cubic boron nitride; PET-OMat-S (machine-learned potential); volume of the unit cell: 47.55 Å³; number of atoms in the cell: 8
Ni4Be2Zn in #107; DFT-r2SCAN; volume of the unit cell (Z = 2): 136.2 Å³
Au3Zn in #139; DFT-r2SCAN; volume of the unit cell: 266.2 Å³; number of formula units Z: 4
KNa2MgH5 in #71; AM05; volume of the unit cell (Z = 2): 255.0 Å³; volume per atom: 14.17 Å³
Ti2Mn2Ru in #166; DFT-PBEsol; volume of the unit cell (hexagonal axes, Z = 3): 193.0 Å³
Ca4Hf3O10 in #139; mBEEF; volume of the unit cell (34 atoms): 465.6 Å³
Sr2Sb2O7 in Imma; MACE-MPA-0 (machine-learned potential); volume of the unit cell: 619.6 Å³; number of atoms in the cell: 44
CaFe2O4-type BaLa2O4; SCAN; volume of the unit cell: 498.4 Å³; number of formula units Z: 4
SrCuP2O7 in #14; DFT-r2SCAN; volume of the unit cell (44 atoms): 546.9 Å³
PtSn4 in #68; DFT-r2SCAN; volume of the unit cell (20 atoms): 478.2 Å³
SnGe2Te3 in P3m1; r2SCAN+rVV10; volume of the unit cell: 172.3 Å³; number of formula units Z: 1
ZrVSn in I4/mmm; SOGGA11; volume of the unit cell: 246.8 Å³; number of formula units Z: 4
CaLa2YSe4 in #10; r2SCAN+rVV10; volume of the unit cell (8 atoms): 209.8 Å³
Os2Te3Se in #4; r2SCANh; volume of the unit cell (12 atoms): 251.8 Å³
AgAu2 in I4/mmm; DFT-PBEsol; volume of the unit cell (Z = 2): 102.1 Å³; volume per atom: 17.02 Å³
Cs2TlMnF6 in R-3m; PBE+U; volume of the unit cell (hexagonal axes, Z = 6): 1439 Å³; volume per atom: 23.99 Å³
SiGe7 in #115; PET-OMAD-S (machine-learned potential); volume of the unit cell: 179.0 Å³; number of formula units Z: 1; volume per atom: 22.38 Å³
NbTiSi4 in #22; DFT-PBE; volume of the unit cell (Z = 4): 346.9 Å³
AuZnGa2 in #63; HISS; volume of the unit cell (16 atoms): 278.2 Å³
Ca2FeZnN in #123; DFT-r2SCAN; volume of the unit cell: 92.45 Å³; number of formula units Z: 1
CdZn2SeTe2 in #156; Stillinger-Weber (force field); volume of the unit cell (6 atoms): 168.2 Å³; volume per atom: 28.04 Å³
HfSnS4 in P-4m2; MACE-MPA-0 (machine-learned potential); volume of the unit cell: 132.5 Å³; number of atoms in the cell: 6
Cu2HgHfS4 in #121; DFT-PBEsol; volume of the unit cell (16 atoms): 329.5 Å³
C20H28Cl2O4 in P21/c; HSE06+D3(BJ); volume of the unit cell (Z = 2): 994.6 Å³
LaLuSc2O6 in Pmn21; DFT-r2SCAN; volume of the unit cell: 252.8 Å³; number of atoms in the cell: 20
CsRb3S2 in #115; DFT-HSE06; volume of the unit cell: 245.8 Å³; number of formula units Z: 1
dinickel germanide in #62; DFT-r2SCAN; volume of the unit cell (Z = 4): 138.8 Å³
Pt3Ni3As2 in #115; PET-OMat-S (machine-learned potential); volume of the unit cell: 112.0 Å³; number of formula units Z: 1
RbK2Cu3P2 in #166; DFT-PBEsol; volume of the unit cell (hexagonal axes, 24 atoms): 550.2 Å³; volume per atom: 22.93 Å³
Ti2O2Te in C2; r2SCAN+U; volume of the unit cell (10 atoms): 148.4 Å³
Mg3Zn3S4Te2 in #156; MS0; volume of the unit cell (Z = 1): 292.1 Å³; volume per atom: 24.34 Å³
LiGaGe-type lithium zinc antimonide; DFT-HSE06; volume of the unit cell (Z = 2): 122.6 Å³; volume per atom: 20.43 Å³